[CHGNet 0.3.0 (machine-learned potential)] In4SbAs3 in P-43m: unit cell volume = 249.3 Å³, number of atoms in the cell = 8
[SevenNet-0 (machine-learned potential)] t-ZrO2: conventional cell volume = 70.50 Å³, number of formula units Z = 2
[r²SCANh] CsSc(SeO3)2 in Pnma: unit cell volume (40 atoms) = 692.8 Å³, volume per atom = 17.32 Å³
[DFT-r2SCAN] FrGaSSe in P-1: unit cell volume (8 atoms) = 274.3 Å³
[DFT-r2SCAN] WAu3 in P6_3/mmc: volume of the conventional unit cell (8 atoms) = 136.5 Å³
[DFT-r2SCAN] Sc2GeSe in Cmcm: conventional cell volume (16 atoms) = 315.7 Å³
[rVV10] HfWS2Se2 in C2/m: unit cell volume (Z = 2) = 262.7 Å³
[DFT-r2SCAN] Co2Ni9Ga in P4/mmm: cell volume = 129.4 Å³, number of formula units Z = 1
[DFT-r2SCAN] antifluorite Li2S in Fm-3m: volume of the unit cell (12 atoms) = 186.7 Å³, volume per atom = 15.56 Å³
[r²SCAN+rVV10] Mg3NF3 in Pm-3m: unit cell volume (7 atoms) = 73.78 Å³
[DFT-PBE] W2Mo in C2/m: volume of the conventional unit cell = 192.0 Å³, number of atoms in the cell = 12, volume per atom = 16.00 Å³
[DFT-HSE06] HfTa in Pm-3m: unit cell volume (Z = 1) = 40.10 Å³